First-principles data

Crystal & Space group & Functional & Refractive index in HSE06 & Birefringence in HSE06 \\
\hline
niobium vanadium oxide (Nb$_{3}$VO$_{5}$) & P$\bar{1}$ & HSE06, on the structure from r2SCAN+U, of the electrons alone, at long wavelengths & 2.838 & 0.091 \\